Calculated properties

## chalcopyrite-type CuPN<sub>2</sub>
AMSET (on r²SCAN's bands) results
μ<sub>e</sub> in the photovoltaic cell: 671.5 cm²/Vs
hole mobility (μ<sub>h</sub>) of the cell's absorber: 24.1 cm²/Vs